DFT results

When the beryllium silver iodide BeAg₂I₄ in I-42m, tetragonal is calculated with PBEsol, the heat of formation is -0.53 eV/atom.